First-principles data

- LiSrZnF6 [P312], +0.75% biaxial strain in the (0001) plane: MACE-MPA-0 (machine-learned potential) lowest q = 0 optical phonon frequency ν_opt (minus sign if imaginary) 85.32 cm-1
- AlAu3Zr2 [P4/mmm, tetragonal]: DFT-PBEsol lowest q = 0 optical phonon frequency ν_opt (minus sign if imaginary) 55.50 cm-1, phonon contribution to the basal-plane electrical resistivity at 300 K 17.56 uOhm cm, phonon-limited resistivity along the c axis at 300 K 27.43 uOhm cm, electron-phonon mass enhancement parameter λ 0.623, conduction-electron mean free path at 300 K 5.068 nm
- ZnHfO3 [R3c]: vdW-DF lowest q = 0 optical phonon frequency ν_opt (minus sign if imaginary) 40.56 cm-1
- AlCuRu [Fmmm, orthorhombic]: hybrid DFT (HSE06) lowest q = 0 optical phonon frequency ν_opt (minus sign if imaginary) 91.87 cm-1
- AlTiZn [P-6m2, hexagonal]: optPBE-vdW lowest q = 0 optical phonon frequency ν_opt (minus sign if imaginary) 102.6 cm-1
- Cl2HK [R-3m, rhombohedral]: PET-MAD-S 1.6 (machine-learned potential) lowest q = 0 optical phonon frequency ν_opt (minus sign if imaginary) 89.98 cm-1
- Ge2In3RhZr3 [P-62m, hexagonal]: DFT-PBEsol lowest q = 0 optical phonon frequency ν_opt (minus sign if imaginary) 49.08 cm-1
- ramsdellite-type titanium dioxide: GFN1-xTB (tight binding) lowest q = 0 optical phonon frequency ν_opt (minus sign if imaginary) 69.81 cm-1
- Mg2Pd [P-3m1, trigonal]: DFT-PBEsol lowest q = 0 optical phonon frequency ν_opt (minus sign if imaginary) 59.04 cm-1
- CGa2Ti6 [P4/mmm, tetragonal], +1% uniaxial deformation along [001]: PET-MAD-S 1.6 (machine-learned potential) lowest q = 0 optical phonon frequency ν_opt (minus sign if imaginary) 123.6 cm-1
- Al5Sn [Cmmm, orthorhombic]: hybrid DFT (HSE06) lowest q = 0 optical phonon frequency ν_opt (minus sign if imaginary) 41.11 cm-1
- BaLa2Se5Zn [I4/mcm, tetragonal]: DFT (r2SCAN) lowest q = 0 optical phonon frequency ν_opt (minus sign if imaginary) 54.61 cm-1, mean clamped-ion dielectric constant 7.139, static refractive index n(0) averaged over directions 2.672
- Cs2CaI3Cl [Immm]: r²SCAN+D4 lowest q = 0 optical phonon frequency ν_opt (minus sign if imaginary) 22.85 cm-1, mean clamped-ion dielectric constant 2.910, static refractive index n(0) averaged over directions 1.706
- CaIr2SiGe [I4mm]: SevenNet-l3i5 (machine-learned potential) lowest q = 0 optical phonon frequency ν_opt (minus sign if imaginary) 112.9 cm-1
- BiCu2In [Pmmn, orthorhombic]: DFT (r2SCAN) lowest q = 0 optical phonon frequency ν_opt (minus sign if imaginary) 39.16 cm-1
- In2Si2O7 [C2/m], +2% uniaxial strain along [001], other dimensions held: hybrid DFT (HSE06) lowest q = 0 optical phonon frequency ν_opt (minus sign if imaginary) 108.5 cm-1